First-principles data

Calculations on RuZnO4 (P2/c) with r2SCAN yield a stiffness coefficient c44 of 74.1 GPa, a stiffness coefficient c55 of 80.0 GPa, a stiffness coefficient c66 of 41.4 GPa, a stiffness coefficient c15 of 12.0 GPa, a stiffness coefficient c25 of 2.3 GPa and a stiffness coefficient c35 of 0.0 GPa.

With HSE06+D3, we obtain for tetragonal CHN (under 6 GPa pressure) a softest optical mode frequency at q = 0 (negative if unstable) of 309.0 cm^-1.

With r2SCAN with HSE06 band edges, we obtain for a Co contact on GaN (0001) (remark: this method failed its lab check) an electron injection barrier of 1.25 eV and a hole injection barrier of 1.90 eV.

Calculations on CaFe2O4-type Y2SrO4 with AK13 yield an average electronic part of the relative permittivity of 3.734 and an orientationally averaged refractive index in the long-wavelength limit of 1.932.

Calculations on MgMn5TiP6O24 (P1) with r2SCAN+U yield a convex hull distance ΔE_hull of 43 meV per atom and a crystal density of 3.33 g/cm3.

Calculations on rock-salt InTe (100) on a β-Zr2N2S (0001) substrate with r2SCAN+rVV10 with HSE06 band edges (remark: this method failed a lab check: a barrier's change between two metals on one substrate) yield an electron injection barrier of 0.24 eV and a hole injection barrier of 1.19 eV.

Calculations on the (101) surface of Te3SeO8 (P-1) (ending in O over O, Se, O, Te (out of Te2O), TeO (out of Te2O), 2 O, O, O and Te, from the bulk band edges) with r2SCAN+rVV10 yield a CBM depth below vacuum of 3.35 eV.

Calculations on Cu2Nb3N (P4_132) with r2SCAN (remark: metallic, and in good metals electrons carry most of the heat) yield a K/μ of 2.05, a longitudinal wave velocity of 6.45 km/s, a shear sound velocity of 3.50 km/s, an average sound speed v_avg of 3.91 km/s, a T_D of 487 K and a theoretical minimum κ_L of 1.3 W/(m·K).

With HSE06, we obtain for CuKRb2Cs2As2 (R-3m) a crystal density of 3.911 g/cm3, a mean nearest-neighbor separation of 3.130 Å, a lattice parameter a of 6.090 Å, a length of lattice vector c of 27.33 Å and a mean first-shell distance at the As site of 2.359 Å.

Calculations on WLaN3 (P2_1/m) with r2SCAN yield a volume of 16.8 Å³/atom.

Calculations on GeHfO4 (C222_1) with HSE06+BSE yield a binding energy of the first direct exciton of 1.385 eV and a n(589 nm) with excitonic effects of 1.631.

With r2SCAN, we obtain for In(Ga)-Mg(Ga) in monoclinic Ga2O3 a binding energy E_b for (In(Ga)–Mg(Ga))^× formed from In(Ga)^× + Mg(Ga)^× (energy cost of separating the pair) of -0.01 eV and a binding energy E_b for (In(Ga)–Mg(Ga))′ formed from In(Ga)^× + Mg(Ga)′ (energy cost of separating the pair) of 0.00 eV.

Calculations on In2HgTe2Se2 (P2) with HSE12 yield a volume of 32.7 Å³/atom.

With r2SCAN, we obtain for NiBaN (P4/mmm) an EFG tensor eigenvalue V_zz for Ba of 30.3 ×10²¹ V/m², an EFG asymmetry parameter η at the Ba site of 0.00, an absolute value of eQV_zz/h at the barium nucleus of 173 MHz, a max. NQR freq. (Ba) of 86.4 MHz, an EFG tensor eigenvalue V_zz for Ni of -2.98 ×10²¹ V/m² and an EFG asymmetry parameter η at the Ni site of 0.00.

With r2SCAN + spin-orbit coupling, we obtain for InBiS3 (P2_1/m) (remark: The undoped crystal's own electrons and holes change the coefficient by 10 μV/K or more up to 10¹⁸ per cm³ at 900 K, and the second set's often at heavier doping and lower temperature too. Those values hang on the gap, and on giving electrons and holes the same relaxation time. r2SCAN usually makes a gap too narrow. HSE06 gives these bands a gap of 1.39 eV) a Seebeck coefficient S of the undoped material in its most conductive direction at 600 K of -464 uV/K, a Seebeck coefficient S of the undoped material in its most conductive direction at 900 K of -286 uV/K, a zero-doping Seebeck coefficient at 600 K in the second most conductive principal direction of -103 uV/K, a zero-doping Seebeck coefficient at 900 K in the second most conductive principal direction of 18 uV/K and a Seebeck coeff. (intrinsic, 3rd most conductive direction, 900 K) of 158 uV/K.

Calculations on Ti2OF5 (P3_221) with r2SCAN+U yield a pressure coefficient of the band gap dE_g/dP of 112 meV/GPa, a computed volume deformation potential of the band gap a_V of -1.86 eV, a computed dE_g^dir/d ln V of -0.02 eV, a d(log moment)/d(log volume) of -0.01 and an incompressibility K of 16.6 GPa.

With BLYP, we obtain for NbSrSe3 (Pm-3m) a DOS near E_F (about ±0.2 eV) of 0.397 states/eV per atom.

With PBE0, we obtain for ordered YGa0.5Al0.5N2 (I-4) (lattice parameters set to In2GaAlN4 values) a computed VBM–CBM gap of 4.47 eV.

With r2SCAN, we obtain for CsMg4PAs2 (P4/mmm) (remark: without LO-TO splitting) a highest-frequency Γ mode without LO–TO splitting of 324 cm^-1.

With r2SCAN with HSE06 band edges, we obtain for a TaAl3 contact on AlGaN2 (0001) (remark: this method failed its lab check) an electron injection barrier of 1.58 eV and a hole injection barrier of 2.60 eV.

Calculations on Pt3Pd4Ni2 (C2/m) with r2SCAN yield a D(E_F) of 0.89 per eV per atom.

Calculations on C18H20N2NiO4 (P-1) with r2SCAN+rVV10 yield an electron band mass of 38.00 m_0.

With r2SCAN+rVV10, we obtain for P-3m1 Sc2C(0001) on Pm-3m CoGa(110) a separation work of 3.55 J m-2, a shortest interfacial contact distance of 2.55 Å and a work function of Sc2C minus that of CoGa of -0.649 eV.

Calculations on a neutral O vacancy in BaIn2O4 (Fd-3m) (28-atom cell, from the pure elements) with r2SCAN yield a formation enthalpy of 4.14 eV.